Computed values

## CaAuZnGe$_{2}$ (I-4m2, no. 119)
r2SCAN results
occupation n_4p per Ge atom: 3.6
occupied Ge 4p band centre relative to E$_{F}$: -3.53 eV

## HfNb2Pd (P4mm)
r2SCAN results
occupation n_5d per Hf atom: 2.9
occupied Hf 5d band centre relative to E$_{F}$: -2.06 eV
occupation n_4d per Nb atom: 4.3
occupied Nb 4d band centre relative to E$_{F}$: -1.83 eV
occupation n_4d per Pd atom: 9.2
occupied Pd 4d band centre relative to E$_{F}$: -3.88 eV

## La$_{2}$Rh (Cmcm, no. 63)
r2SCAN results
occupation n_5d per La atom: 2.1
occupied La 5d band centre relative to E$_{F}$: -1.71 eV
occupation n_4f per La atom: 0.2
occupied La 4f band centre relative to E$_{F}$: -1.85 eV
occupation n_4d per Rh atom: 8.3
occupied Rh 4d band centre relative to E$_{F}$: -2.58 eV

## TiNbPt$_{2}$ (P4/mmm, no. 123)
r2SCAN results
occupation n_3d per Ti atom: 2.8
occupied Ti 3d band centre relative to E$_{F}$: -2.14 eV
occupation n_4d per Nb atom: 4.2
occupied Nb 4d band centre relative to E$_{F}$: -2.55 eV
occupation n_5d per Pt atom: 8.8
occupied Pt 5d band centre relative to E$_{F}$: -4.19 eV

## C$_{9}$H$_{10}$HoNO$_{9}$ (P-1, no. 2)
r2SCAN+rVV10 results
occupation n_2p per C atom: 2.4
occupied C 2p band center relative to the valence band maximum: -5.45 eV
occupation n_2p per O atom: 4.7
occupied O 2p band center relative to the valence band maximum: -3.91 eV

## Ba$_{8}$SrB$_{6}$N$_{12}$ (Pm-3m, no. 221)
r2SCAN results
occupation n_5p per Ba atom: 6.0
occupied Ba 5p band center relative to the valence band maximum: -11.92 eV
occupation n_2p per B atom: 1.6
occupied B 2p band center relative to the valence band maximum: -2.85 eV
occupation n_2p per N atom: 4.5
occupied N 2p band center relative to the valence band maximum: -2.08 eV

## ZrTiGa (P4/nmm, no. 129)
r2SCAN results
occupation n_4p per Ga atom: 2.6
occupied Ga 4p band centre relative to E$_{F}$: -1.86 eV

## Ca$_{3}$ScHf$_{2}$P$_{6}$ (C2/m, no. 12)
r2SCAN results
occupation n_3d per Sc atom: 1.7
occupation n_5d per Hf atom: 2.8
occupation n_3p per P atom: 4.3
occupied P 3p band centre relative to E$_{F}$: -1.93 eV

## Ba$_{2}$Cu(BO$_{3}$)$_{2}$ (C2/m, no. 12)
r2SCAN+U results
occupation n_5p per Ba atom: 5.9
occupied Ba 5p band center relative to the valence band maximum: -10.72 eV
occupation n_3d per Cu atom: 9.2
occupied Cu 3d band center relative to the valence band maximum: -3.65 eV
occupation n_2p per B atom: 1.0
occupied B 2p band center relative to the valence band maximum: -4.31 eV

## Ba$_{6}$Rh$_{2}$Se (Pnnm, no. 58)
r2SCAN results
occupation n_5p per Ba atom: 6.0
occupied Ba 5p band centre relative to E$_{F}$: -14.13 eV
occupation n_4d per Rh atom: 9.1
occupied Rh 4d band centre relative to E$_{F}$: -1.68 eV
occupation n_4p per Se atom: 5.4
occupied Se 4p band centre relative to E$_{F}$: -3.39 eV

## Sc2Ni3CuSi4 (P-4m2)
r2SCAN results
occupation n_3d per Sc atom: 1.9
occupied Sc 3d band centre relative to E$_{F}$: -2.26 eV
occupation n_3d per Ni atom: 8.9
occupied Ni 3d band centre relative to E$_{F}$: -2.63 eV
occupation n_3d per Cu atom: 9.7
occupied Cu 3d band centre relative to E$_{F}$: -3.96 eV

## MnCoPt6 (C2/m)
r2SCAN results
occupation n_3d per Mn atom: 5.5
occupied Mn 3d band centre relative to E$_{F}$: -2.83 eV
occupation n_3d per Co atom: 7.5
occupied Co 3d band centre relative to E$_{F}$: -2.89 eV
occupation n_5d per Pt atom: 9.0
occupied Pt 5d band centre relative to E$_{F}$: -3.48 eV

## Hf$_{2}$PdGe$_{2}$ (C2/m, no. 12)
r2SCAN results
occupation n_5d per Hf atom: 3.1
occupied Hf 5d band centre relative to E$_{F}$: -2.55 eV
occupation n_4d per Pd atom: 9.2
occupied Pd 4d band centre relative to E$_{F}$: -4.23 eV
occupation n_4s per Ge atom: 1.3
occupied Ge 4s band centre relative to E$_{F}$: -9.79 eV

## DyCrTeO$_{6}$ (P-31c, no. 163)
r2SCAN+U results
occupation n_5d per Dy atom: 1.1
occupied Dy 5d band center relative to the valence band maximum: -3.86 eV
occupation n_3d per Cr atom: 4.1
occupied Cr 3d band center relative to the valence band maximum: -1.95 eV
occupation n_5s per Te atom: 0.7
occupied Te 5s band center relative to the valence band maximum: -9.95 eV

## SrLuIO$_{6}$ (P-31c, no. 163)
r2SCAN results
occupation n_5d per Lu atom: 1.1
occupied Lu 5d band center relative to the valence band maximum: -2.69 eV
occupation n_4f per Lu atom: 14
occupied Lu 4f band center relative to the valence band maximum: -1.63 eV
occupation n_5p per I atom: 1.4
occupied I 5p band center relative to the valence band maximum: -5.84 eV

## Cs2KTaPo4 (I-42m)
r2SCAN+rVV10 results
occupation n_6p per Po atom: 4.7
occupied Po 6p band center relative to the valence band maximum: -1.31 eV

## alpha-LiIO$_{3}$
r2SCAN results
occupation n_5p per I atom: 2.2
occupied I 5p band center relative to the valence band maximum: -4.71 eV
occupation n_2p per O atom: 5.0
occupied O 2p band center relative to the valence band maximum: -1.98 eV

## Pt2SnSe6 (C2/m)
r2SCAN+rVV10 results
occupation n_5d per Pt atom: 8.4
occupied Pt 5d band center relative to the valence band maximum: -4.13 eV
occupation n_5s per Sn atom: 1.3
occupied Sn 5s band center relative to the valence band maximum: -7.85 eV
occupation n_5p per Sn atom: 2.1
occupation n_4p per Se atom: 4.3

## rhombohedral YbPuO₄ (ytterbium plutonium oxide) (R-3m, no. 166)
r2SCAN+U results
occupation n_5d per Yb atom: 1.1
occupied Yb 5d band center relative to the valence band maximum: -3.34 eV
occupation n_4f per Yb atom: 13.1
occupied Yb 4f band center relative to the valence band maximum: -1.48 eV
occupation n_6d per Pu atom: 1.4
occupied Pu 6d band center relative to the valence band maximum: -3.87 eV

## Tl$_{2}$SeO$_{3}$ (C2/m, no. 12)
r2SCAN+rVV10 results
occupation n_2p per O atom: 4.8
occupied O 2p band center relative to the valence band maximum: -3.12 eV

## MnZnGa (Cmcm)
r2SCAN results
occupation n_4p per Ga atom: 2.9
occupied Ga 4p band centre relative to E$_{F}$: -4.03 eV

## V$_{2}$MoRh (Cmcm, no. 63)
r2SCAN results
occupation n_3d per V atom: 3.8
occupied V 3d band centre relative to E$_{F}$: -2.25 eV
occupation n_4d per Mo atom: 5.4
occupied Mo 4d band centre relative to E$_{F}$: -2.56 eV
occupation n_4d per Rh atom: 8.2
occupied Rh 4d band centre relative to E$_{F}$: -3.64 eV

## Sr$_{3}$Ag$_{8}$Al$_{3}$ (C2/m, no. 12)
r2SCAN results
occupation n_4d per Ag atom: 9.8
occupied Ag 4d band centre relative to E$_{F}$: -5.15 eV
occupation n_3p per Al atom: 2.8
occupied Al 3p band centre relative to E$_{F}$: -2.43 eV

## La3TeO6Cl3 (P63/m)
r2SCAN results
occupation n_5d per La atom: 1.1
occupied La 5d band center relative to the valence band maximum: -2.23 eV
occupation n_4f per La atom: 0.2
occupied La 4f band center relative to the valence band maximum: -1.27 eV
occupation n_5s per Te atom: 0.8
occupied Te 5s band center relative to the valence band maximum: -8.78 eV

## Y$_{2}$Ni$_{3}$CuGe$_{4}$ (P-4m2, no. 115)
r2SCAN results
occupation n_4s per Ge atom: 1.4
occupied Ge 4s band centre relative to E$_{F}$: -9.24 eV
occupation n_4p per Ge atom: 3.1
occupied Ge 4p band centre relative to E$_{F}$: -3.56 eV

## monoclinic KFeBP₂O₈(OH) (P2₁/c, monoclinic)
r2SCAN+U results
occupation n_3p per K atom: 6.0
occupied K 3p band center relative to the valence band maximum: -11.09 eV
occupation n_3d per Fe atom: 5.6
occupied Fe 3d band center relative to the valence band maximum: -5.54 eV
occupation n_1s per H atom: 0.3
occupied H 1s band center relative to the valence band maximum: -6.75 eV

## Sr$_{2}$Pt$_{3}$AgZn$_{4}$ (P-4m2, no. 115)
r2SCAN results
occupation n_5d per Pt atom: 9.5
occupied Pt 5d band centre relative to E$_{F}$: -3.09 eV
occupation n_4d per Ag atom: 9.9
occupied Ag 4d band centre relative to E$_{F}$: -5.35 eV
occupation n_3d per Zn atom: 10
occupied Zn 3d band centre relative to E$_{F}$: -7.39 eV

## Nb3I7Cl (P3m1)
r2SCAN+rVV10 results
occupation n_4d per Nb atom: 4.1
occupied Nb 4d band center relative to the valence band maximum: -2.63 eV
occupation n_5p per I atom: 5.2
occupied I 5p band center relative to the valence band maximum: -3.37 eV
occupation n_3p per Cl atom: 5.1
occupied Cl 3p band center relative to the valence band maximum: -6.30 eV

## BaEuMgSb$_{2}$ (Cmc2$_{1}$, no. 36)
r2SCAN+rVV10 results
occupation n_5p per Ba atom: 6.0
occupied Ba 5p band centre relative to E$_{F}$: -14.39 eV
occupation n_5d per Eu atom: 1.7
occupation n_4f per Eu atom: 6.9
occupied Eu 4f band centre relative to E$_{F}$: -0.25 eV
occupation n_5s per Sb atom: 1.6

## Sn$_{4}$TeSe$_{4}$ (I4/m, no. 87)
r2SCAN+rVV10 results
occupation n_5s per Sn atom: 1.7
occupied Sn 5s band centre relative to E$_{F}$: -6.27 eV
occupation n_5p per Sn atom: 1.9
occupation n_5s per Te atom: 1.8
occupied Te 5s band centre relative to E$_{F}$: -10.99 eV
occupation n_5p per Te atom: 4.4

## TaGe (Immm, no. 71)
r2SCAN results
occupation n_5d per Ta atom: 4.1
occupied Ta 5d band centre relative to E$_{F}$: -2.33 eV
occupation n_4s per Ge atom: 1.3
occupied Ge 4s band centre relative to E$_{F}$: -9.44 eV
occupation n_4p per Ge atom: 2.9
occupied Ge 4p band centre relative to E$_{F}$: -3.76 eV

## C11H14O5 (P21)
r2SCAN+rVV10 results
occupation n_2p per C atom: 2.7
occupied C 2p band center relative to the valence band maximum: -5.18 eV
occupation n_1s per H atom: 0.6
occupied H 1s band center relative to the valence band maximum: -5.64 eV
occupation n_2p per O atom: 4.5
occupied O 2p band center relative to the valence band maximum: -4.34 eV